Ba₂Zr₇O₁₆ (R3̄), p-type transport
functional: r2SCAN + SOC
maximum power factor divided by relaxation time at 300 K: 6.2 ×10¹⁰ W/(m K² s)
maximum power factor divided by relaxation time at 600 K: 15 ×10¹⁰ W/(m K² s)

ZrGeTe₄ (Cmc2₁), p-type transport
functional: HSE06 + SOC
maximum power factor divided by relaxation time at 300 K: 4.8 ×10¹⁰ W/(m K² s)
maximum power factor divided by relaxation time at 600 K: 13 ×10¹⁰ W/(m K² s)
maximum power factor divided by relaxation time at 900 K: 21 ×10¹⁰ W/(m K² s)